Computed values

| formula | symmetry | method | result |
|---|---|---|---|
| IrMgPb2O6 | P21/c | r2SCAN meta-GGA | O 2p electron count per atom (filled states) 5.0; centroid of the occupied O 2p PDOS (E_F = 0) -3.60 eV |
| Ru3Mg2La5 | I213 | r2SCAN meta-GGA | La 5d electron count per atom (filled states) 2.3; centroid of the occupied La 5d PDOS (E_F = 0) -1.76 eV; La 4f electron count per atom (filled states) 0.2; centroid of the occupied La 4f PDOS (E_F = 0) -1.39 eV; Ru 4d electron count per atom (filled states) 7.6; centroid of the occupied Ru 4d PDOS (E_F = 0) -1.73 eV |
| YAu8Al2 | C2/m | r2SCAN meta-GGA | Y 4d electron count per atom (filled states) 2.1; centroid of the occupied Y 4d PDOS (E_F = 0) -3.15 eV; Au 5d electron count per atom (filled states) 9.7; centroid of the occupied Au 5d PDOS (E_F = 0) -5.01 eV; Al 3p electron count per atom (filled states) 2.5; centroid of the occupied Al 3p PDOS (E_F = 0) -4.45 eV |
| C20H14N2O2 | P21/c | r2SCAN+rVV10 | N 2p electron count per atom (filled states) 3.6; band center ε_2p − E_VBM of occupied N states -4.14 eV |
| C3H8Cl5N2NaO2Os | P-1 | r2SCAN+rVV10 | N 2p electron count per atom (filled states) 3.3; band center ε_2p − E_VBM of occupied N states -6.73 eV; H 1s electron count per atom (filled states) 0.5; band center ε_1s − E_VBM of occupied H states -7.71 eV; Cl 3p electron count per atom (filled states) 5.4; band center ε_3p − E_VBM of occupied Cl states -2.94 eV |
| CuYCaS3 | Pnma | r2SCAN meta-GGA | Y 4d electron count per atom (filled states) 1.9; Cu 3d electron count per atom (filled states) 9.7; band center ε_3d − E_VBM of occupied Cu states -2.15 eV; S 3p electron count per atom (filled states) 5.0; band center ε_3p − E_VBM of occupied S states -3.19 eV |
| SnAgLa2 | P4/mmm | r2SCAN meta-GGA | La 5d electron count per atom (filled states) 2.2; centroid of the occupied La 5d PDOS (E_F = 0) -1.76 eV; La 4f electron count per atom (filled states) 0.1; centroid of the occupied La 4f PDOS (E_F = 0) -1.17 eV; Ag 4d electron count per atom (filled states) 9.8; centroid of the occupied Ag 4d PDOS (E_F = 0) -4.79 eV |
| Rh3Fe2Cr | Cmmm | r2SCAN meta-GGA | Cr 3d electron count per atom (filled states) 4.9; centroid of the occupied Cr 3d PDOS (E_F = 0) -1.95 eV; Fe 3d electron count per atom (filled states) 6.4; centroid of the occupied Fe 3d PDOS (E_F = 0) -3.95 eV; Rh 4d electron count per atom (filled states) 8.4; centroid of the occupied Rh 4d PDOS (E_F = 0) -3.07 eV |
| BaPdInGe2 | I4mm | r2SCAN meta-GGA | Ba 5p electron count per atom (filled states) 5.9; centroid of the occupied Ba 5p PDOS (E_F = 0) -13.47 eV; Pd 4d electron count per atom (filled states) 9.3; centroid of the occupied Pd 4d PDOS (E_F = 0) -3.39 eV; In 5s electron count per atom (filled states) 1.3; centroid of the occupied In 5s PDOS (E_F = 0) -5.28 eV |
| CsBe2HP2O8 | P-1 | r2SCAN meta-GGA | Cs 5p electron count per atom (filled states) 5.9; band center ε_5p − E_VBM of occupied Cs states -5.64 eV; H 1s electron count per atom (filled states) 0.4; band center ε_1s − E_VBM of occupied H states -7.71 eV; P 3p electron count per atom (filled states) 1.1; band center ε_3p − E_VBM of occupied P states -5.42 eV |
| Bi2Y5Sb2 | Cmce | r2SCAN+rVV10 | Sb 5s electron count per atom (filled states) 1.5; centroid of the occupied Sb 5s PDOS (E_F = 0) -10.11 eV; Sb 5p electron count per atom (filled states) 3.8; centroid of the occupied Sb 5p PDOS (E_F = 0) -3.38 eV |
| CsTlAgTe2 | C2/m | r2SCAN+rVV10 | Cs 5p electron count per atom (filled states) 6.0; centroid of the occupied Cs 5p PDOS (E_F = 0) -9.33 eV; Tl 6s electron count per atom (filled states) 1.6; centroid of the occupied Tl 6s PDOS (E_F = 0) -5.91 eV; Tl 6p electron count per atom (filled states) 1.5; Ag 4d electron count per atom (filled states) 9.9 |
| PtMoZrHf | P4mm | r2SCAN meta-GGA | Hf 5d electron count per atom (filled states) 2.9; centroid of the occupied Hf 5d PDOS (E_F = 0) -2.39 eV; Zr 4d electron count per atom (filled states) 3.0; centroid of the occupied Zr 4d PDOS (E_F = 0) -2.23 eV; Mo 4d electron count per atom (filled states) 5.4; centroid of the occupied Mo 4d PDOS (E_F = 0) -1.56 eV |
| SnCu4Y2Ge3 | P-4m2 | r2SCAN meta-GGA | Sn 5p electron count per atom (filled states) 2.9; centroid of the occupied Sn 5p PDOS (E_F = 0) -3.98 eV; Ge 4s electron count per atom (filled states) 1.4; centroid of the occupied Ge 4s PDOS (E_F = 0) -9.00 eV; Ge 4p electron count per atom (filled states) 3.3; centroid of the occupied Ge 4p PDOS (E_F = 0) -3.33 eV |
| YSrTe2 | R-3m | r2SCAN+rVV10 | Y 4d electron count per atom (filled states) 2.2; Te 5s electron count per atom (filled states) 1.7; centroid of the occupied Te 5s PDOS (E_F = 0) -12.57 eV; Te 5p electron count per atom (filled states) 4.9; centroid of the occupied Te 5p PDOS (E_F = 0) -4.21 eV |
| SnGaMg2 | P4/mmm | r2SCAN meta-GGA | Ga 4s electron count per atom (filled states) 1.6; centroid of the occupied Ga 4s PDOS (E_F = 0) -5.69 eV; Ga 4p electron count per atom (filled states) 2.7; centroid of the occupied Ga 4p PDOS (E_F = 0) -3.12 eV; Sn 5s electron count per atom (filled states) 1.6; centroid of the occupied Sn 5s PDOS (E_F = 0) -7.34 eV |
| Ga5Ru4Ni | P4/mmm | r2SCAN meta-GGA | Ni 3d electron count per atom (filled states) 8.9; centroid of the occupied Ni 3d PDOS (E_F = 0) -2.04 eV; Ru 4d electron count per atom (filled states) 7.5; centroid of the occupied Ru 4d PDOS (E_F = 0) -2.11 eV; Ga 4s electron count per atom (filled states) 1.0; centroid of the occupied Ga 4s PDOS (E_F = 0) -7.58 eV |
| La2CN3I | Cmmm | r2SCAN meta-GGA | N 2p electron count per atom (filled states) 3.9; band center ε_2p − E_VBM of occupied N states -2.88 eV; I 5p electron count per atom (filled states) 5.3; band center ε_5p − E_VBM of occupied I states -2.75 eV |
| RhIr4Al5 | P4/mmm | r2SCAN meta-GGA | Rh 4d electron count per atom (filled states) 8.5; centroid of the occupied Rh 4d PDOS (E_F = 0) -3.70 eV; Ir 5d electron count per atom (filled states) 8.2; centroid of the occupied Ir 5d PDOS (E_F = 0) -4.19 eV; Al 3p electron count per atom (filled states) 2.1; centroid of the occupied Al 3p PDOS (E_F = 0) -5.59 eV |
| Pd2AuBi | Fm-3m | r2SCAN meta-GGA | Bi 6p electron count per atom (filled states) 3.1; centroid of the occupied Bi 6p PDOS (E_F = 0) -4.12 eV |
| LiNa2I3 | Immm | r2SCAN+rVV10 | I 5p electron count per atom (filled states) 5.7; band center ε_5p − E_VBM of occupied I states -1.12 eV |
| CdHf2TeO8 | Cmmm | r2SCAN meta-GGA | Cd 4d electron count per atom (filled states) 9.9; band center ε_4d − E_VBM of occupied Cd states -6.08 eV; Hf 5d electron count per atom (filled states) 1.7; band center ε_5d − E_VBM of occupied Hf states -3.49 eV; Te 5s electron count per atom (filled states) 0.7; band center ε_5s − E_VBM of occupied Te states -9.88 eV |
| CoFe8Y3 | R-3m | r2SCAN meta-GGA | Y 4d electron count per atom (filled states) 2.3; centroid of the occupied Y 4d PDOS (E_F = 0) -2.04 eV; Fe 3d electron count per atom (filled states) 6.7; centroid of the occupied Fe 3d PDOS (E_F = 0) -2.40 eV; Co 3d electron count per atom (filled states) 7.8; centroid of the occupied Co 3d PDOS (E_F = 0) -2.10 eV |
| Mg3AsN | R-3c | r2SCAN meta-GGA | As 4s electron count per atom (filled states) 1.8; band center ε_4s − E_VBM of occupied As states -10.39 eV; As 4p electron count per atom (filled states) 5.0; band center ε_4p − E_VBM of occupied As states -2.16 eV; N 2p electron count per atom (filled states) 5.1; band center ε_2p − E_VBM of occupied N states -2.97 eV |